* ZrV2N (P4/nmm), (001) surface: r²SCAN (remark: on (001), next to N and Zr) r2SCAN activation energy for H2 dissociation from the gas phase 0.652 eV, r²SCAN barrier height ΔE‡ for dissociating adsorbed H2 0.79 eV, H2 dissociation TS energy (r2SCAN) 0.65 eV, r²SCAN co-adsorption energy of adjacent H2 fragments 0.60 eV